DFT results

IrNbRhRu [#47]
functional: DFT-r2SCAN
unscreened Drude plasma frequency ħω_p: 6.30 eV
lowest principal unscreened plasma frequency: 5.80 eV
lowest bulk plasmon energy: 9.88 eV
solar absorptance of an opaque sample: 34 %
visible light transmittance of a 10 nm film: 8 %
width of the hyperbolic frequency range: 0.00 eV

GaAs0.25Sb0.75/Al0.4375Ga0.5625As0.4375Sb0.5625 on GaAs0.25Sb0.75(001)
functional: HSE06 + SOC
conduction-band offset (Al0.4375Ga0.5625As0.4375Sb0.5625 minus GaAs0.25Sb0.75): 0.294 eV
valence-band offset (GaAs0.25Sb0.75 minus Al0.4375Ga0.5625As0.4375Sb0.5625): 0.266 eV
calculated bandgap of GaAs0.25Sb0.75: 0.570 eV
calculated bandgap of Al0.4375Ga0.5625As0.4375Sb0.5625: 1.130 eV